Computed values

According to DFT-r2SCAN, nickel gallium oxide (Ni$_4$GaO$_8$) in I$\bar{4}$m2 has a maximum on-site magnetic moment of 0.67 μ_B, a magnetisation μ$_{0M}$ of 0.27 T, a spin polarization ratio at the Fermi energy (absolute value) of 100 % and an energy gain of the FM state over the most stable alternative spin configuration of 14 meV per magnetic atom. At the r²SCAN+rVV10 level, uranium ruthenium antimonide (URuSb$_2$) in P4/nmm shows a maximum on-site magnetic moment of 2.24 μ_B, a magnetisation μ$_{0M}$ of 0.00 T, a spin polarization ratio at the Fermi energy (absolute value) of 0.00 % and an energy gain of the FM state over the most stable alternative spin configuration of -52 meV per magnetic atom. At the r²SCAN+U level, Ag1 Ni2 O6 Te1 in P1 shows a maximum on-site magnetic moment of 1.69 μ_B, a magnetisation μ$_{0M}$ of 0.10 T and an energy gain of the FM state over the most stable alternative spin configuration of -26 meV per magnetic atom. At the DFT-r2SCAN level, tungsten gallium arsenide (WGa$_{26}$As$_{27}$) in F$\bar{4}$3m (remark: the magnetic order is undecided) shows a maximum on-site magnetic moment of 0.55 μ_B, a magnetisation μ$_{0M}$ of 0.01 T and an energy gain of the FM state over the most stable alternative spin configuration of -1 meV per magnetic atom. At the r²SCAN+U level, gallium vanadium oxide (GaV$_2$O$_4$) in I4$_1$/amd shows a maximum on-site magnetic moment of 1.83 μ_B and a magnetisation μ$_{0M}$ of 0.00 T. At the r²SCAN+rVV10 level, zinc manganese telluride (ZnMnTe$_2$) in R3m shows a maximum on-site magnetic moment of 4.31 μ_B, a magnetisation μ$_{0M}$ of 0.00 T and an energy gain of the FM state over the most stable alternative spin configuration of -78 meV per magnetic atom. At the r²SCAN+rVV10 level, VSb3S6 in P21/m (remark: the magnetic order is undecided) shows a maximum on-site magnetic moment of 1.71 μ_B, a magnetisation μ$_{0M}$ of 0.10 T and an energy gain of the FM state over the most stable alternative spin configuration of 0.0 meV per magnetic atom. At the r²SCAN+U level, CrNbO4 in C2/m shows a maximum on-site magnetic moment of 2.38 μ_B, a magnetisation μ$_{0M}$ of 0.00 T and an energy gain of the FM state over the most stable alternative spin configuration of -2 meV per magnetic atom. At the DFT-r2SCAN level, the Mo-Co-Ir compound MoCoIr$_2$ in Cmcm shows a maximum on-site magnetic moment of 1.60 μ_B, a magnetisation μ$_{0M}$ of 0.00 T, a spin polarization ratio at the Fermi energy (absolute value) of 0.00 % and an energy gain of the FM state over the most stable alternative spin configuration of -54 meV per magnetic atom. According to DFT-r2SCAN, Sr2VO(PO4)2 in Cc (remark: the magnetic order is undecided) has a maximum on-site magnetic moment of 0.73 μ_B, a magnetisation μ$_{0M}$ of 0.07 T and an energy gain of the FM state over the most stable alternative spin configuration of 0.0 meV per magnetic atom. At the DFT-r2SCAN level, the Fe-Co-Sn compound FeCoSn$_4$ in I422 shows a maximum on-site magnetic moment of 2.54 μ_B, a magnetisation μ$_{0M}$ of 0.00 T, a spin polarization ratio at the Fermi energy (absolute value) of 0.00 % and an energy gain of the FM state over the most stable alternative spin configuration of -7 meV per magnetic atom. According to DFT-r2SCAN, iron silicide (Fe$_{65}$Si$_{63}$) in Pm$\bar{3}$m (remark: the magnetic order is undecided) has a maximum on-site magnetic moment of 3.08 μ_B, a magnetisation μ$_{0M}$ of 0.04 T and a spin polarization ratio at the Fermi energy (absolute value) of 37 %. According to r²SCAN+rVV10, CePtCuGe2 in P4/nmm (remark: the magnetic order is undecided) has a maximum on-site magnetic moment of 0.88 μ_B, a magnetisation μ$_{0M}$ of 0.00 T and a spin polarization ratio at the Fermi energy (absolute value) of 0.00 %. According to r²SCAN+U, strontium chromium technetium oxide (Sr$_2$CrTcO$_6$) in R$\bar{3}$ has a maximum on-site magnetic moment of 2.27 μ_B, a magnetisation μ$_{0M}$ of 0.10 T, a spin polarization ratio at the Fermi energy (absolute value) of 100 % and an energy gain of the FM state over the most stable alternative spin configuration of -216 meV per magnetic atom. At the r²SCAN+rVV10 level, YCuNiS4 in P-1 shows a maximum on-site magnetic moment of 1.23 μ_B, a magnetisation μ$_{0M}$ of 0.00 T and an energy gain of the FM state over the most stable alternative spin configuration of -96 meV per magnetic atom. At the DFT-r2SCAN level, the V-Pd-Cu compound V$_4$Pd$_5$Cu in P4/m shows a maximum on-site magnetic moment of 2.00 μ_B, a magnetisation μ$_{0M}$ of 0.00 T, a spin polarization ratio at the Fermi energy (absolute value) of 0.00 % and an energy gain of the FM state over the most stable alternative spin configuration of -118 meV per magnetic atom. According to r²SCAN+rVV10, indium aluminum niobium selenide (InAlNbSe$_5$) in P1 (remark: the magnetic order is undecided) has a maximum on-site magnetic moment of 0.55 μ_B, a magnetisation μ$_{0M}$ of 0.05 T, a spin polarization ratio at the Fermi energy (absolute value) of 57 % and an energy gain of the FM state over the most stable alternative spin configuration of 0.0 meV per magnetic atom. According to r²SCAN+U, tenorite (cupric oxide) has a maximum on-site magnetic moment of 0.64 μ_B and a magnetisation μ$_{0M}$ of 0.00 T. Experimentally, it has an ordered moment of 0.65 μB (for Cu). According to DFT-r2SCAN, ErMnO3 in Pnma (remark: 4f moments left out) has a maximum on-site magnetic moment of 3.23 μ_B, a magnetisation μ$_{0M}$ of 0.00 T and an energy gain of the FM state over the most stable alternative spin configuration of -6 meV per magnetic atom. According to DFT-r2SCAN, vanadyl selenite (VO(SeO$_3$)) in P2$_1$/c has a maximum on-site magnetic moment of 0.69 μ_B, a magnetisation μ$_{0M}$ of 0.00 T and an energy gain of the FM state over the most stable alternative spin configuration of -1 meV per magnetic atom. At the r²SCAN+U level, Ca1 Cu2 Mn1 O12 Tc4 in Immm shows a maximum on-site magnetic moment of 4.11 μ_B, a magnetisation μ$_{0M}$ of 0.00 T and an energy gain of the FM state over the most stable alternative spin configuration of -186 meV per magnetic atom. At the DFT-r2SCAN level, Ba5 Fe5 O16 Rb1 W1 in P6$_3$mc shows a maximum on-site magnetic moment of 3.76 μ_B, a magnetisation μ$_{0M}$ of 0.00 T and an energy gain of the FM state over the most stable alternative spin configuration of -382.9 meV per magnetic atom. According to DFT-r2SCAN, the Mn-Ni-Sn compound Mn$_5$Ni$_8$Sn$_3$ in R$\bar{3}$m has a maximum on-site magnetic moment of 3.82 μ_B, a magnetisation μ$_{0M}$ of 1.25 T, a spin polarization ratio at the Fermi energy (absolute value) of 34 % and an energy gain of the FM state over the most stable alternative spin configuration of 10 meV per magnetic atom. According to r²SCAN+U, ferropseudobrookite (iron dititanate) has a maximum on-site magnetic moment of 3.40 μ_B, a magnetisation μ$_{0M}$ of 0.00 T and an energy gain of the FM state over the most stable alternative spin configuration of -13.1 meV per magnetic atom. According to r²SCAN+U, hafnium titanium oxide (HfTi$_3$O$_5$) in C2/m (remark: the magnetic order is undecided) has a maximum on-site magnetic moment of 1.08 μ_B, a magnetisation μ$_{0M}$ of 0.13 T and a spin polarization ratio at the Fermi energy (absolute value) of 34 %. According to DFT-HSE06, thallium nickel manganese oxide (Tl$_2$NiMn$_2$O$_6$) in R$\bar{3}$ (remark: the magnetic order is undecided) has a maximum on-site magnetic moment of 2.66 μ_B, a magnetisation μ$_{0M}$ of 0.24 T and an energy gain of the FM state over the most stable alternative spin configuration of -13 meV per magnetic atom. According to DFT-r2SCAN, Eu1 F1 Mn1 Sb1 in P4/nmm (remark: the magnetic order is undecided) has a maximum on-site magnetic moment of 6.73 μ_B, a magnetisation μ$_{0M}$ of 0.00 T and an energy gain of the FM state over the most stable alternative spin configuration of -163 meV per magnetic atom. According to DFT-r2SCAN, the Hf-Ti-Nb compound HfTi$_2$Nb$_4$ in R$\bar{3}$m (remark: the magnetic order is undecided) has a maximum on-site magnetic moment of 0.56 μ_B, a magnetisation μ$_{0M}$ of 0.08 T, a spin polarization ratio at the Fermi energy (absolute value) of 21 % and an energy gain of the FM state over the most stable alternative spin configuration of 3 meV per magnetic atom. At the r²SCAN+rVV10 level, NiCoMoS4 in I-42d shows a maximum on-site magnetic moment of 2.06 μ_B, a magnetisation μ$_{0M}$ of 0.12 T and a spin polarization ratio at the Fermi energy (absolute value) of 8 %. At the DFT-r2SCAN level, the Y-Ni compound Y$_3$Ni in Pnma shows a maximum on-site magnetic moment of 0.08 μ_B, a magnetisation μ$_{0M}$ of 0.08 T, a spin polarization ratio at the Fermi energy (absolute value) of 3 % and an energy gain of the FM state over the most stable alternative spin configuration of 7 meV per magnetic atom. According to DFT-r2SCAN, the Cr-Ru compound Cr$_6$Ru in P2$_1$/m has a maximum on-site magnetic moment of 2.59 μ_B and an energy gain of the FM state over the most stable alternative spin configuration of -298 meV per magnetic atom. At the DFT-r2SCAN level, yttrium tungsten molybdenum oxide (YWMoO$_6$) in P312 shows a maximum on-site magnetic moment of 1.52 μ_B, a magnetisation μ$_{0M}$ of 0.00 T and an energy gain of the FM state over the most stable alternative spin configuration of -13 meV per magnetic atom.